crystal & space group & case & theory & remark & result \\
\hline
ZrCoIrIn & F-43m & (111) surface, ending in Zr over Ir & DFT-r2SCAN & - & work function φ 2.96 eV \\
Ti$_5$ZnSb$_3$ & P6$_3$/mcm & - & DFT-r2SCAN & - & elastic shear modulus 79.3 GPa; Young's modulus 196 GPa; Poisson's ratio ν 0.24; density 6.99 g/cc; K 125 GPa; universal anisotropic index 0.07 \\
Li$_2$CaCdSb$_2$ & Pmc2$_1$ & - & DFT-r2SCAN & - & splitting of the top two valence bands 0.02 eV \\
La5SbS4 & I4/mmm & - & DFT-HSE06 & - & calculated band gap in the presence of spin-orbit coupling 0.00 eV \\
Zr$_2$Be$_2$Tl & Cmmm & - & DFT-r2SCAN & - & CIELAB lightness L* 76; CIELAB a* -1; b* 0.00; CIE 1976 a,b chroma 1 \\
La$_2$RhIrGe$_2$ & Pmc2$_1$ & - & DFT-r2SCAN & - & plasma frequency ω$_p$ 2.93 eV; RMS Fermi velocity 3.72 ×10⁵ m/s; resistivity–mean free path product (ρλ) 23.3 ×10⁻¹⁶ Ω m²; lowest plasma frequency ω$_p$ 2.65 eV; max. plasma freq. 3.31 eV; resistivity × MFP along the best axis 19.6 ×10⁻¹⁶ Ω m² \\
P-3m1 La2O3(0001) on C2/c ZnSiO3(100) & - & - & r2SCAN+rVV10 & - & W$_{sep}$ 1.28 J m-2; shortest film–substrate distance 1.86 Å; interface dipole Δ -0.433 eV \\
TiTaNi6 & P-6m2 & - & DFT-r2SCAN & - & ρλ along the worst axis 34.9 ×10⁻¹⁶ Ω m² \\
C$_6$H$_8$KNO$_4$ & C2/c & - & r2SCAN+rVV10 & - & V$_{zz}$ at the K nucleus 1.53 ×10²¹ V/m²; asymmetry parameter of the electric field gradient at K 0.71; absolute value of eQV_zz/h at the potassium nucleus 2.23 MHz; highest zero-field quadrupole resonance frequency of the K nuclei 1.21 MHz; V$_{zz}$ at the N nucleus 2.56 ×10²¹ V/m²; asymmetry parameter of the electric field gradient at N 0.34 \\
TlMn(CO3)2 & P-1 & - & r2SCAN+U shifted to the HSE06 gap & - & calculated absorption threshold measured from the band-gap energy 0.06 eV; direct absorption edge (α = 10 μm⁻¹) 3.28 eV; optical absorption coefficient for vertical transitions at a wavelength of 589 nm 0.00 per μm; limiting efficiency of a 0.5-micrometre-thick solar cell based on the direct absorption spectrum 6.2 % \\
Si$_3$C$_5$(110) surface & P-43m & - & r2SCAN+rVV10 & a learned potential puts a cut that couldn't be used 0.32 J/m² lower & surface semilocal IP 6.55 eV; surface electron affinity (semilocal DFT) 4.89 eV \\
Na$_3$AuS$_2$ & R-3c & - & r2SCAN shifted to the HSE06 gap & - & index of refraction at 589 nm for light polarized perpendicular to the c-axis 2.00; refractive index n in the crystallographic c direction at λ = 589 nm 2.43 \\
monoclinic AsFCl2 & Cm, No. 8 & - & PET-MAD-S 1.6+D3(BJ) (machine-learned potential) & doubtful: it relaxed to a cell whose proportions differ from the given one's by over 8% & lowest optical-branch frequency at the BZ center (negative for an imaginary mode) 53.66 cm⁻¹ \\
Ba$_3$SrMg$_2$Si$_4$O$_{14}$ & Cm & valence-band holes & HSE06 + spin-orbit coupling & The holes are so heavy that they may hop rather than move in bands, which the calculation assumes & Seebeck coefficient (1e+18 cm⁻³ doping, 900 K) 854 μV/K; Seebeck coefficient (1e+19 cm⁻³ doping, 900 K) 656 μV/K; Seebeck coefficient (1e+20 cm⁻³ doping, 900 K) 457 μV/K; Seebeck coefficient (1e+21 cm⁻³ doping, 900 K) 259 μV/K \\
YScO3 & Pnma & Zr on Y's site, in the growth that favours it most & r2SCAN with HSE06 band edges & - & formation energy for E$_F$ in the middle of the band gap -0.50 eV \\
MgCuIn & F-43m & - & DFT-PBEsol & - & bulk modulus 64 GPa \\
SrYInCl6 & P-31c & - & r2SCAN+rVV10 & - & electron DOS effective mass 3.4 m0; effective density of states in the conduction band at 300 K 1.6e+20 cm⁻³; CB1–CB2 separation 0.05 eV; effective hole mass 1.1 m0; hole DOS effective mass 1.0 m0; effective valence band density of states (300 K) 2.6e+19 cm⁻³ \\
CsClF$_2$ & R-3m & - & AFQMC & - & cohesive energy E$_c$ 2.703 eV/atom \\
melt-quenched amorphous O$_{71.43}$Ta$_{28.57}$ & - & C on the O site, averaged over sites & DFT-HSE06 & this method missed its lab check; a learned potential made the glass; only 3 of 6 sites gave a value & +2 → +1 charge transition level above the valence band top, atoms fixed in the relaxed structure of charge state +2 4.41 eV; vertical transition level (+2 → +1), depth below the conduction band minimum 0.52 eV \\
Sr$_2$RhPt$_3$Sb$_4$ & P-4m2 & - & DFT-r2SCAN & - & ΔH$_f$ -0.83 eV/atom \\
Ba$_2$Cu$_3$O$_4$F$_2$ & I4/mmm & calculated at 300 K & DFT-r2SCAN & - & lattice contribution to the thermal conductivity parallel to a 2.7 W/mK; κ$_L$,b 2.7 W/mK; lattice thermal conductivity along [001] 0.93 W/mK \\
L10 FePd(100) surface & P4/mmm & - & DFT-r2SCAN & - & surface energy γ 1.94 J m-2 \\
tetragonal ZrSiS(001)/orthorhombic SrGd$_2$O$_4$(001) interface & - & - & r2SCAN+rVV10 & this method failed a lab check: work of separation & W$_{sep}$ 0.93 J m-2 \\
CuSb2Xe4F20 & I-4 & - & r2SCAN+U+rVV10 & - & magnitude of the Cu spin magnetic moment with spin-orbit coupling 0.80 μ_B; net spin moment with SOC 1.00 μB per formula unit \\
Ni6Zn5Sn & Cmmm & - & DFT-r2SCAN & - & mean atoms-in-molecules (AIM) charge on Ni -0.26 e; mean atoms-in-molecules (AIM) charge on Zn 0.24 e; mean atoms-in-molecules (AIM) charge on Sn 0.36 e \\
Ag$_3$PSe$_4$ & Pmn2$_1$ & +1.5% (001) biaxial strain & optB88-vdW & - & calculated E$_{gap}$ 0.37 eV \\
Sb$_2$TeO$_6$ & Cmce & - & TASK & - & reflectivity R(λ = 589 nm) 15.58 %; refractive index at 589 nm 2.304; extinction coefficient at 589 nm 0.024; refractive index at 193 nm 2.645; extinction coefficient at 193 nm 1.098 \\
VNi$_6$Si & P4/mmm & +1.6% [100] uniaxial strain & DFT-r2SCAN & - & lattice parameter c 6.915 Å; density 8.358 g/cc; mean nearest-neighbor separation 2.451 Å; shortest bond length from Si to its first coordination sphere 2.445 Å; distance from Si to its farthest first-shell neighbor 2.489 Å; mean lateral strain ε$_{lat}$ -0.545 % \\
Fe$_3$Sn$_2$ & R-3m & under 1.5 GPa & DFT-PBEsol & - & calculated E$_{gap}$ 0.00 eV \\
Li$_2$In$_2$GeS$_6$ & Cc & - & DFT-HSE06 & - & electronic part of the relative permittivity (ε$_{el}$) 4.65; refractive index 2.16; birefringence 0.138; below-bandgap Fresnel reflectance 0.134; electronic polarisability 33.1 Å³ per formula unit \\
AuCuSb$_2$Se$_4$ & I-4 & - & DFT-r2SCAN & - & lowest optical-branch frequency at the BZ center (negative for an imaginary mode) -81.15 cm⁻¹ \\
amorphous Fe59B28Mo13 & - & - & DFT-r2SCAN & a learned potential made the glass & density 7.62 g/cc \\